Computed values

Formula  Symmetry  Theory  Result
rhombohedral Cu₂Tl₃Br₅  R32  r2SCAN+rVV10  cell volume (hexagonal axes, Z = 3) 837.3 Å³
rhombohedral In₂Zr₆C₅  R3̄m  DFT (r2SCAN)  cell volume (hexagonal axes) 610.4 Å³; number of formula units Z 3
V2AlC  R3m  PET-OMat-S (machine-learned potential)  cell volume (hexagonal axes) 144.4 Å³; number of formula units Z 3
Cd6S5Se  C2/m  DFT-PBEsol  cell volume 482.2 Å³; number of formula units Z 2
cubic AuSr₂  Fm3̄m  DFT (LDA)  cell volume 409.2 Å³; number of formula units Z 4; volume per atom 34.10 Å³
orthorhombic VClBr₃  Pmn2₁  r2SCAN+D3(BJ)  cell volume 321.1 Å³; number of atoms in the cell 10; volume per atom 32.11 Å³
tetragonal Au₂V₃  I4/mmm  PET-OMat-S (machine-learned potential)  cell volume 151.9 Å³; number of atoms in the cell 10
trigonal Mg₆SeS₂Te₃  P31m  PET-MAD-S 1.6 (machine-learned potential)  cell volume (Z = 1) 341.4 Å³; volume per atom 28.45 Å³